Co4PtPdNi2 (Cmmm, no. 65), at 10 GPa by PBEsol+DMFT → electronic heat capacity coefficient γ 142.88 mJ/(mol K²)
CaScNi2Al4(010) slab (Amm2, no. 38), d_slab = 4.0 Å by PBEsol+DMFT → electronic heat capacity coefficient γ 13.064 mJ/(mol K²)
NbNiAl (Amm2, no. 38) by DFT (r2SCAN) → energy above hull 32 meV/atom, cohesive energy 5.36 eV/atom, states at Fermi level 0.76 per eV per atom, unenhanced Sommerfeld coefficient 5.37 mJ/(mol K²), density 7.02 g/cm³
W2P3 (C2/m, no. 12) by DFT (r2SCAN) → energy above hull 24 meV/atom, cohesive energy 5.62 eV/atom, states at Fermi level 0.30 per eV per atom, unenhanced Sommerfeld coefficient 3.55 mJ/(mol K²), density 9.83 g/cm³, formation energy with spin-orbit coupling -0.377 eV/atom